Calculated properties

Task: estimate the r2SCAN result for a (10-11) slab of In2Rh3S2 (No. 166) (RhIn termination above S).
Answer: work function 4.18 eV

Q: What does r2SCAN give for a (10-10) slab of Pb3AlZr5 (No. 193) (Pb termination above Zr)?
A: The surface energy is 1.26 J/m².

Q: What does r²SCAN with HSE06 band edges give for a substitutional As impurity at the Ge site in GeS2O6 (No. 14)?
A: The zero phonon line (hole capture at charge -1) is 2.68 eV, the relaxation energy (hole capture at charge -1) is 1.13 eV, the mean phonon energy (hole capture at charge -1) is 71 meV, the lower bound on the Huang Rhys factor (hole capture at charge -1) is 15.8, the classical barrier to nonradiative capture (hole capture at charge -1) is 0.53 eV and the emission peak if radiative (hole capture at charge -1) is 1.55 eV.

Q: What does r²SCAN+rVV10 give for ZnIn2SnSb4 (I-42m)?
A: The shear modulus is 24.4 GPa, the Young's modulus is 62.6 GPa, the Poisson ratio is 0.28, the density is 5.69 g/cm³, the hydrostatic bulk modulus is 47.7 GPa and the universal anisotropy index is 0.59.